Simulation summary

PBEsol on HSE06 bands gives electrons in chalcopyrite CuGaS2 in I-42d an a-axis conductivity mass at 300 K of 0.21 m_e and a conductivity effective mass along the c axis at 300 K of 0.20 m_e. PBEsol on HSE06 bands gives electrons in chalcopyrite AgAlSe2 in I-42d an a-axis conductivity mass at 300 K of 0.18 m_e and a conductivity effective mass along the c axis at 300 K of 0.17 m_e.